First-principles data

SrMg11Zn in C2/m was studied in DFT-r2SCAN, where its unsigned quadrupole coupling constant (QCC) of Zn equals 3.52 MHz and its Zn NQR frequency ν_NQR (highest line) equals 1.03 MHz.